Simulation summary

crystal; symmetry; case; functional; result
USrRbO4; I4mm; -; r2SCAN+U shifted to the HSE06 gap; "zero-frequency electronic refractive index 1.87; electronic part of the relative permittivity (εel) 3.51; n at 589 nm 1.91; optical birefringence (λ → ∞) 0.090; birefringence value (Δn) at λ = 589 nm 0.093; νd 37"
Sc3HfZr; C2/m; -; r²SCAN; "Sc 3d PDOS at EF (states/eV/Sc atom) 1.16; Hf 5d PDOS at EF (states/eV/Hf atom) 1.09; Zr 4d PDOS at EF (states/eV/Zr atom) 1.07"
InCuTi; P63/mmc; -; r²SCAN; "5p-projected electron count per In site in the occupied bands 2.8; barycentre of the filled part of the In 5p band referenced to the Fermi energy -2.89 eV"
ordered Hg0.25Cd0.75S; Pmn21; p-type carriers; HSE06 with spin–orbit coupling; "(PF/τ)_max (300 K) 10 ×10¹⁰ W/(m K² s); (PF/τ)_max (600 K) 30 ×10¹⁰ W/(m K² s); (PF/τ)_max (900 K) 50 ×10¹⁰ W/(m K² s)"
LiHoSe2; R-3m; -; r²SCAN; "position of the strongest infrared absorption band 153 cm^-1; absolute infrared intensity of the most intense band 827 km/mol; total infrared intensity 1578 km/mol; highest LO frequency of the IR-active modes 316 cm^-1"
ordered Ga1.5Al1.5P2N; P3m1; -3.6% biaxial strain in the (11-20) plane, other dimensions held; PBE0; calculated band gap 1.44 eV
AlSc2Rb3Sb3H3; R3; -; GAM; ΔEf -0.13 eV atom⁻¹
Mg3Sc2O6; R3m; -; GGA-PBEsol; volume 12.1 A^3/atom